Computed values

[DFT-PBEsol] D011 NiAl3: cell volume (16 atoms) = 229.8 Å³, volume per atom = 14.36 Å³
[BLYP] monoclinic RhCu11 (space group C2/m): cell volume = 303.6 Å³, number of atoms in the cell = 24
[DFT-r2SCAN] Li3WO4 (space group P-1): cell volume = 143.8 Å³, number of atoms in the cell = 16, volume per atom = 8.990 Å³
[r²SCAN+rVV10] monoclinic In2TeS2 (space group Cc): cell volume = 582.4 Å³, number of atoms in the cell = 20, volume per atom = 29.12 Å³
[DFT-HSE06] trigonal Sr3In3Ge2TaO14 (space group P321): cell volume = 343.1 Å³, number of atoms in the cell = 23
[PET-OMAD-S (machine-learned potential)] rock-salt LaS: cell volume (Z = 4) = 197.5 Å³, volume per atom = 24.69 Å³
[PET-OMat-S (machine-learned potential)] orthorhombic AgCu4NiSn2 (space group Pmm2): cell volume (Z = 1) = 120.0 Å³
[DFT (LDA)] orthorhombic NbWB2 (space group Amm2): cell volume = 84.41 Å³, number of formula units Z = 2, volume per atom = 10.55 Å³
[r²SCAN+rVV10] tetragonal KAg2SbS4 (space group I-42m): cell volume (16 atoms) = 393.6 Å³, volume per atom = 24.60 Å³
[DFT-PBEsol] tetragonal LiCdPS4 (space group I-4): cell volume (Z = 2) = 319.7 Å³, volume per atom = 22.84 Å³
[DFT-HSE06] cubic Ba2LaTaO6 (space group Fm-3m): cell volume (40 atoms) = 654.4 Å³, volume per atom = 16.36 Å³
[DFT-r2SCAN] orthorhombic HfTiZn3 (space group Cmcm): cell volume (20 atoms) = 324.2 Å³, volume per atom = 16.21 Å³